Calculated properties

RhRuZr₂ (P4/mmm) was studied in r²SCAN, where its unsigned quadrupole coupling constant (QCC) of Ru equals 22.4 MHz, its highest-frequency Ru NQR line equals 6.71 MHz, its Rh-site Vzz equals 0.92 ×10²¹ V/m² and its asymmetry parameter of the electric field gradient at Rh equals 0.00.

Within r2SCAN+rVV10, Cs3ScSb2 (Ibam) is found to have an unsigned quadrupole coupling constant (QCC) of Sb of 77.5 MHz and a highest-frequency Sb NQR line of 22.6 MHz.

Ga₃Pt₂La₃ (P-62m) was studied in r²SCAN, where its unsigned quadrupole coupling constant (QCC) of Ga equals 19.8 MHz and its highest-frequency Ga NQR line equals 9.96 MHz.

Within r2SCAN+U, Sr4NiRuO8 (Cmmm) is found to have an unsigned quadrupole coupling constant (QCC) of Ru of 4.23 MHz and a highest-frequency Ru NQR line of 1.24 MHz.

Al₂GaKI₈ (P-3) was studied in r2SCAN+rVV10, where its unsigned quadrupole coupling constant (QCC) of Ga equals 2.15 MHz, its highest-frequency Ga NQR line equals 1.08 MHz, its Al-site Vzz equals -0.174 ×10²¹ V/m², its asymmetry parameter of the electric field gradient at Al equals 0.00, its unsigned quadrupole coupling constant (QCC) of Al equals 0.617 MHz and its highest-frequency Al NQR line equals 0.185 MHz.

Within r²SCAN, Zn₂CsAsH₂ (Cmcm) is found to have an unsigned quadrupole coupling constant (QCC) of Zn of 7.79 MHz, a highest-frequency Zn NQR line of 2.31 MHz, an As-site Vzz of 3.69 ×10²¹ V/m², an asymmetry parameter of the electric field gradient at As of 0.03, an unsigned quadrupole coupling constant (QCC) of As of 27.7 MHz and a highest-frequency As NQR line of 13.9 MHz.

Within r2SCAN+U+rVV10, NiMgBr₄ (R-3m) is found to have an unsigned quadrupole coupling constant (QCC) of Ni of 0.510 MHz and a highest-frequency Ni NQR line of 0.255 MHz.

BaMg30MnO32 (P4/mmm) was studied in r2SCAN+U, where its unsigned quadrupole coupling constant (QCC) of Mn equals 16.1 MHz and its highest-frequency Mn NQR line equals 4.83 MHz.

Within r²SCAN, WV₃Zr₂ (R-3m) is found to have an unsigned quadrupole coupling constant (QCC) of V of 2.21 MHz, a highest-frequency V NQR line of 0.453 MHz, a W-site Vzz of 25.1 ×10²¹ V/m² and an asymmetry parameter of the electric field gradient at W of 0.04.

Within r2SCAN+rVV10, Bi₂N₂Se₃ (P-1) is found to have an unsigned quadrupole coupling constant (QCC) of N of 5.49 MHz and a highest-frequency N NQR line of 4.21 MHz.

NaSr2PuO6 (P21/c) was studied in r2SCAN+U, where its unsigned quadrupole coupling constant (QCC) of Sr equals 34.2 MHz and its highest-frequency Sr NQR line equals 5.61 MHz.

Within r²SCAN, BaSr2Pt2 (P4/mbm) is found to have an unsigned quadrupole coupling constant (QCC) of Sr of 56.8 MHz and a highest-frequency Sr NQR line of 9.46 MHz.

Within r²SCAN, Sm2Be2GeO7 (P-421m) is found to have an unsigned quadrupole coupling constant (QCC) of Ge of 3.95 MHz and a highest-frequency Ge NQR line of 0.658 MHz.

BeS (P4₂/mnm) was studied in r²SCAN, where its unsigned quadrupole coupling constant (QCC) of S equals 3.49 MHz and its highest-frequency S NQR line equals 1.87 MHz.

Within r²SCAN, Sn₆InBa (Amm2) is found to have an unsigned quadrupole coupling constant (QCC) of In of 82.9 MHz and a highest-frequency In NQR line of 13.3 MHz.

Within r²SCAN, CaMgPb (Pnma) is found to have an unsigned quadrupole coupling constant (QCC) of Mg of 2.01 MHz, a highest-frequency Mg NQR line of 0.572 MHz, a Pb-site Vzz of 18.3 ×10²¹ V/m² and an asymmetry parameter of the electric field gradient at Pb of 0.15.

Within r2SCAN+U, NiSbO(PO4)2 (Pnma) is found to have an unsigned quadrupole coupling constant (QCC) of Sb of 171 MHz and a highest-frequency Sb NQR line of 51.0 MHz.

RbLiCu2Cl4 (I222) was studied in r2SCAN+rVV10, where its unsigned quadrupole coupling constant (QCC) of Li equals 0.023 MHz, its highest-frequency Li NQR line equals 0.012 MHz, its Cu-site Vzz equals -8.05 ×10²¹ V/m², its asymmetry parameter of the electric field gradient at Cu equals 0.22, its unsigned quadrupole coupling constant (QCC) of Cu equals 42.8 MHz and its highest-frequency Cu NQR line equals 21.6 MHz.

Mg6ZnGa (I4/mmm) was studied in r²SCAN, where its unsigned quadrupole coupling constant (QCC) of Ga equals 8.83 MHz and its highest-frequency Ga NQR line equals 4.41 MHz.

Within r2SCAN+rVV10, BiGaInCa (Pmmm) is found to have an unsigned quadrupole coupling constant (QCC) of In of 100 MHz, a highest-frequency In NQR line of 15.5 MHz, a Ga-site Vzz of -4.45 ×10²¹ V/m², an asymmetry parameter of the electric field gradient at Ga of 0.58, an unsigned quadrupole coupling constant (QCC) of Ga of 18.4 MHz and a highest-frequency Ga NQR line of 9.70 MHz.

Within r²SCAN, FeSc₃La (Pm-3m) is found to have an unsigned quadrupole coupling constant (QCC) of Sc of 30.0 MHz, a highest-frequency Sc NQR line of 6.43 MHz and a Fe-site Vzz of 0.01 ×10²¹ V/m².

EuBaI₂F₂ (P4mm) was studied in r2SCAN+rVV10, where its unsigned quadrupole coupling constant (QCC) of Eu equals 244 MHz, its highest-frequency Eu NQR line equals 73.1 MHz, its F-site Vzz equals 1.95 ×10²¹ V/m² and its asymmetry parameter of the electric field gradient at F equals 0.08.

Within r2SCAN+U, MnCaO₂ (Pmmn) is found to have an unsigned quadrupole coupling constant (QCC) of Mn of 24.5 MHz and a highest-frequency Mn NQR line of 7.05 MHz.

Within r²SCAN, Al₄Ga₃ZnSr₂ (P-4m2) is found to have an unsigned quadrupole coupling constant (QCC) of Zn of 15.6 MHz and a highest-frequency Zn NQR line of 4.69 MHz.

Within r²SCAN, Zr₅Ge₂Sb (I4/mcm) is found to have an unsigned quadrupole coupling constant (QCC) of Sb of 81.7 MHz and a highest-frequency Sb NQR line of 24.5 MHz.

Within r²SCAN, Mn₂MgC (P6₃/mmc) is found to have an unsigned quadrupole coupling constant (QCC) of Mn of 6.07 MHz, a highest-frequency Mn NQR line of 1.82 MHz, a C-site Vzz of 0.47 ×10²¹ V/m² and an asymmetry parameter of the electric field gradient at C of 0.00.

VOF₃ (P2₁/c) was studied in r2SCAN+rVV10, where its unsigned quadrupole coupling constant (QCC) of O equals 1.50 MHz and its highest-frequency O NQR line equals 0.437 MHz.

Within r²SCAN, Pt₃Pd₆CaSr₂ (R-3m) is found to have an unsigned quadrupole coupling constant (QCC) of Ca of 3.91 MHz, a highest-frequency Ca NQR line of 0.838 MHz, a Pd-site Vzz of -6.86 ×10²¹ V/m², an unsigned quadrupole coupling constant (QCC) of Pd of 109 MHz and a highest-frequency Pd NQR line of 32.5 MHz.

CaMgAg (P-62m) was studied in r²SCAN, where its unsigned quadrupole coupling constant (QCC) of Mg equals 2.14 MHz and its highest-frequency Mg NQR line equals 0.587 MHz.

Within r²SCAN, PuCuNaS₃ (Cmcm) is found to have an unsigned quadrupole coupling constant (QCC) of Cu of 3.27 MHz and a highest-frequency Cu NQR line of 1.78 MHz.

Within r²SCAN, BaB₂S₆ (Cmce) is found to have an unsigned quadrupole coupling constant (QCC) of B of 0.118 MHz and a highest-frequency B NQR line of 0.062 MHz.

RbAuH2 (I4/mcm) was studied in r²SCAN, where its unsigned quadrupole coupling constant (QCC) of H equals 0.074 MHz and its highest-frequency H NQR line equals 0.056 MHz.